Simulation summary

Crystal & Space group & Case & Functional & Remark & Result \\
\hline
Ag3SbSe4 & I-42m & Sb 3d core level, reference: antimony, in space group 166 & r2SCAN & - & binding energy from the Fermi level 529.34 eV; binding energy shift 1.14 eV; initial state part of the shift 0.71 eV; screening part of the shift 0.43 eV \\
SrCrThN4 & P21/m & - & r2SCAN & - & electron mass (along b) 1.2 m_e; electron mass (along c) 1.2 m_e; electron mass (normal to the bc plane) 12 m_e \\
TiVS3 & P21/m & (010) slab, 9.7 Å thick & HSE06 & doubtful: it includes the strain energy of another functional's geometry & surface energy 0.64 J/m² \\
TaCoRu & P63/mmc & - & r2SCAN & - & quadrupole coupling size (Co) 78.5 MHz; highest NQR line (Co) 16.8 MHz; field gradient Vzz (Ru) -0.07 ×10²¹ V/m²; field gradient's asymmetry (Ru) 0.00; quadrupole coupling size (Ru) 0.750 MHz; highest NQR line (Ru) 0.225 MHz \\
BaSc2SnO6 & P4/mmm & - & MACE-MPA-0 (machine-learned potential) & without LO-TO splitting & highest zone-center phonon frequency 667 cm⁻¹ \\
cubic Si(110)/orthorhombic La2TiO5(001) & - & - & r2SCAN+rVV10 & - & work of separation 1.86 J/m²; shortest distance across 1.67 Å; interface dipole 2.88 eV \\
V2Fe3Ge2 & R3m & - & r2SCAN & - & hole mass (in the ab plane) 1.4 m_e; hole mass (along c) 2.2 m_e \\
CaRhSn2 & Cmcm & - & r2SCAN & - & shear modulus 38.8 GPa; Young's modulus 99.3 GPa; Poisson ratio 0.28; density 7.11 g/cm³; hydrostatic bulk modulus 73.6 GPa; universal anisotropy index 0.97 \\
MgSi23 & Pm-3n & - & r2SCAN & - & bulk modulus 81 GPa \\
K2MoOCl5 & Pnma & - & r2SCAN+U+rVV10 and HSE06 & - & static dielectric constant 6.7 \\
InSiP3 & Pnma & - & r2SCAN & without LO-TO splitting & highest zone-center phonon frequency 504 cm⁻¹ \\
Pd4Pt3Zn2 & C2/m & - & r2SCAN & - & elastic constant (C44) 85.8 GPa; elastic constant (C55) 84.5 GPa; elastic constant (C66) 71.8 GPa; elastic constant (C15) -3.1 GPa; elastic constant (C25) -0.9 GPa; elastic constant (C35) 1.9 GPa \\
Sc2Ni8P & Amm2 & - & r2SCAN & - & net magnetic moment 0.11 μB per atom \\
ordered ScCo2Sn0.5Ge0.5 & P4/mmm & - & PBEsol & - & volume 13.5 Å³ per atom \\
Ir6CdAl5 & Cmmm & - & PET-MAD-S 1.6 (machine-learned potential) & without LO-TO splitting & highest zone-center phonon frequency 420 cm⁻¹ \\
Rh2Al2Si & P-3m1 & - & mBEEF & - & volume 14.5 Å³ per atom \\
Ni15ZnSi4 & P4/mmm & - & r2SCAN & - & magnetisation 0.14 T; spin polarisation at Fermi level -65 % \\
NaCu4As2 & R-3m & - & r2SCAN & - & absorption of a small sphere in water (400 to 700 nm) 13 μm²/μm³; absorption of a small sphere in water (700 to 1350 nm) 8.9 μm²/μm³ \\
ThIr3B2 & P6/mmm & - & r2SCAN & - & field gradient Vzz (Th) 65.8 ×10²¹ V/m²; field gradient's asymmetry (Th) 0.00; quadrupole coupling size (Th) 4951 MHz; highest NQR line (Th) 1485 MHz; field gradient's asymmetry (B) 0.01 \\
NaEuPS4 & P21/m & - & r2SCAN & - & volume 24.2 Å³ per atom \\
SrCa2Te3 & P-3m1 & - & SCAN & - & hole mass (harmonic mean over directions) 0.356 m_e; median energy of the optical transitions 5.355 eV \\
Sn2O(SO4) & P-421c & C substitutional on O, crystallographic site 8e, x/a = 0.17, y/b = 0.19, z/c = 0.65 & HSE06 & - & transition level above valence band (+1/0) 1.45 eV; transition level below conduction band (+1/0) 3.14 eV; transition level above valence band (0/-1) 1.76 eV; transition level below conduction band (0/-1) 2.83 eV; transition level above valence band (-1/-2) 2.04 eV; transition level below conduction band (-1/-2) 2.55 eV \\
Heusler Rh2MnSn & - & - & Meep, on r2SCAN & - & wire-grid extinction ratio at 248 nm 29.2 dB; wire-grid transmittance at 248 nm 46 % \\
MgVN2 & P2/c & - & r2SCAN & - & distance to the next valence band of its spin 0.19 eV \\
wurtzite AlN & P63mc & Ag on Al's site & HSE06 & - & emission width at 300 K (electron capture at charge -1) 0.53 eV \\
Mg2CoF6 & R3 & at T = 600 K & r2SCAN+U & - & frequency below which heat is carried in 100 nm grains (50%) 78 cm-1; frequency below which heat is carried in 100 nm grains (90%) 221 cm-1 \\
AgAsSeS & Pm & - & r2SCAN & - & elastic constant (C46) 2.5 GPa \\
V3GaC & Cmcm & (011) slab & r2SCAN & - & surface energy 2.49 J/m² \\
Sc2TaOs3 & Cmmm & (100) surface & r2SCAN & - & surface energy 2.73 J/m² \\
SnVCl6 & P-31c & - & r2SCAN+U+rVV10 & - & energy above hull 0.0 meV/atom; density 3.18 g/cm³; formation energy with spin-orbit coupling -1.338 eV/atom \\
Mn3FeNi2 & P4/mmm & - & PBEsol & doubtful: it relaxed to a cell whose proportions differ from the given one's by over 8% & bulk modulus 185 GPa \\
Sr5Ga5Bi & P-6m2 & - & r2SCAN & - & permittivity at 633 nm (ε1) -1.9; permittivity at 633 nm (ε2) 23 \\